Simulation summary

Q: What does r2SCAN+rVV10 give for Sr2YN2 (R-3m, No. 166)?
A: The net moment is 0.00 μB/formula unit.